With r²SCAN shifted to the HSE06 gap, we obtain for BaSn<sub>2</sub>O<sub>3</sub> (C2) a refractive index at 589 nm (along b) of 2.37, a refractive index at 589 nm (at 21° from c) of 2.41 and a refractive index at 589 nm (at 23° from a) of 2.49.